Computed values

At the r2SCAN level, a Zn3Cu2Ir2(110) slab (Ibam) shows a work function φ of 4.03 eV.
At the r2SCAN level, a NbSnSe2(10-11) slab (P6_3/mmc) (half a plane of Se termination above Sn) shows a work function φ of 4.86 eV.
At the vdW-DF3-opt1 level, a Ga2PdCaGe(100) slab (I4mm) (6.2 Å thin film) shows a work function φ of 4.19 eV.
According to PBEsol, a HfSi(101) slab (Cmcm) has a work function φ of 4.27 eV.
At the r2SCAN level, the (112) surface of Pd3S (Cmcm) (ending in Pd over S, Pd and 2 Pd) shows a work function φ of 5.16 eV.
According to r2SCAN, a cubic Laves phase Rh2Y(111) slab (half a plane of Y termination above Rh) has a work function φ of 3.56 eV.
According to r2SCAN, the (111) surface of A15 Mo3Al (Pm-3n) has a work function φ of 4.10 eV.
According to optB88-vdW, a Ba6O5F(010) slab (C2/m) (17.4 Å thin film) has a work function φ of 0.45 eV.